Computed values

r2SCAN+rVV10 and r2SCAN run on LaGaSe2 in Pm finished: elastic constant (C11) = 102 GPa, elastic constant (C12) = 47.5 GPa, elastic constant (C13) = 38.7 GPa, elastic constant (C22) = 103 GPa, elastic constant (C23) = 39.1 GPa, elastic constant (C33) = 138 GPa